Simulation summary

Within PET-OMAD-S (machine-learned potential), 2H-GaSb is found to have a volume of the unit cell (Z = 2) of 114.0 Å³.
Within GGA-PBEsol, LaYCo2 in Amm2 is found to have a volume of the unit cell of 160.9 Å³ and a number of formula units Z of 2.
Al2 Cu1 Ir1 in Fm-3m was studied in r2SCAN+rVV10, where its volume of the unit cell (16 atoms) equals 211.5 Å³.
Fe6 O1 in P-31m was studied in vdW-DF-cx, where its volume of the unit cell (Z = 1) equals 76.42 Å³.
Cd3 S1 Se2 in P-3m1 was studied in PET-MAD-S 1.6 (machine-learned potential), where its volume of the unit cell equals 131.9 Å³ and its number of atoms in the cell equals 6.
Ga2 In1 N3 in P3m1 was studied in GFN1-xTB (tight binding), where its volume of the unit cell equals 171.1 Å³ and its number of formula units Z equals 2.
Within SevenNet-0 (machine-learned potential), kesterite-type MgCu2SnSe4 is found to have a volume of the unit cell (Z = 2) of 395.8 Å³ and a volume per atom of 24.74 Å³.
Pb1 S1 Sn4 Te4 in R3m was studied in GGA-PBE, where its volume of the unit cell (hexagonal axes) equals 956.3 Å³ and its number of formula units Z equals 3.
Au6 Bi3 Sb1 Sn2 in Amm2 was studied in GGA-PBEsol, where its volume of the unit cell equals 570.9 Å³ and its number of formula units Z equals 2.
Within GGA-PBE, Ga2Al2P3As in Amm2 is found to have a volume of the unit cell (16 atoms) of 344.3 Å³.
Zr4O6(OH)4·H2O in C2/c was studied in r²SCAN, where its volume of the unit cell (Z = 4) equals 818.2 Å³.
Ag1 W1 in Cmme was studied in PET-OMat-S (machine-learned potential), where its volume of the unit cell equals 135.0 Å³, its number of atoms in the cell equals 8 and its volume per atom equals 16.88 Å³.
LN-type ZnTiO3 was studied in GGA-PBEsol, where its volume of the unit cell (hexagonal axes, 30 atoms) equals 306.3 Å³ and its volume per atom equals 10.21 Å³.
Within HISS, Th4Si3GeSe4 in C2/m is found to have a volume of the unit cell of 563.9 Å³ and a number of formula units Z of 2.
MgIn2S4 in Imma was studied in vdW-DF2, where its volume of the unit cell (Z = 4) equals 678.7 Å³.
Within LDA, Mo2 V1 in I4/mmm is found to have a volume of the unit cell (6 atoms) of 85.33 Å³.
Within GGA-PBEsol, AlBiO3 in C2/m is found to have a volume of the unit cell (Z = 4) of 241.8 Å³.
Within PET-OMat-S+D3(BJ) (machine-learned potential), Al5 As2 P3 in I-4m2 is found to have a volume of the unit cell (20 atoms) of 424.4 Å³.
stannite Cu2ZnSiS4 was studied in r²SCAN, where its volume of the unit cell equals 286.1 Å³, its number of atoms in the cell equals 16 and its volume per atom equals 17.88 Å³.
Within PET-MAD-S 1.6 (machine-learned potential), SrCaInN in Cmcm is found to have a volume of the unit cell of 389.7 Å³, a number of atoms in the cell of 16 and a volume per atom of 24.35 Å³.
Within r2SCAN+D4, α-Na2MoO4 is found to have a volume of the unit cell of 737.5 Å³ and a number of atoms in the cell of 56.
Ge1 Hg2 Te4 in I-42m was studied in r2SCAN+rVV10, where its volume of the unit cell (Z = 2) equals 460.3 Å³.
Al1 At1 Te1 in P-1 was studied in LDA, where its volume of the unit cell equals 213.1 Å³ and its number of atoms in the cell equals 6.
Within MACE-MPA-0 (machine-learned potential), Pt8 V1 in I4/mmm is found to have a volume of the unit cell (18 atoms) of 275.5 Å³ and a volume per atom of 15.31 Å³.
Nb5Si3 in I4/mcm was studied in HSE06, where its volume of the unit cell (32 atoms) equals 509.1 Å³.
L12 Pt3In in Pm-3m was studied in BLYP, where its volume of the unit cell equals 70.86 Å³ and its number of formula units Z equals 1.
Al6 Cu1 Ir1 in P-6m2 was studied in RPBE, where its volume of the unit cell (Z = 1) equals 127.2 Å³.
TeCl4 in C2/c was studied in RPBE (remark: it relaxed far from the starting structure), where its volume of the unit cell (80 atoms) equals 3696 Å³ and its volume per atom equals 46.20 Å³.
Sc12Co2OsSnSi2 in Immm was studied in r²SCAN, where its volume of the unit cell equals 723.2 Å³, its number of atoms in the cell equals 36 and its volume per atom equals 20.09 Å³.
In1 Mg1 Si1 in P-1 was studied in r²SCAN, where its volume of the unit cell (Z = 24) equals 1592 Å³ and its volume per atom equals 22.11 Å³.
Sc2Sb2Se3S3 in Pm was studied in PET-OMat-S+D3(BJ) (machine-learned potential), where its volume of the unit cell (10 atoms) equals 241.2 Å³ and its volume per atom equals 24.12 Å³.
Ge6 Hf2 Nb1 in C222 was studied in r²SCAN, where its volume of the unit cell (18 atoms) equals 307.1 Å³.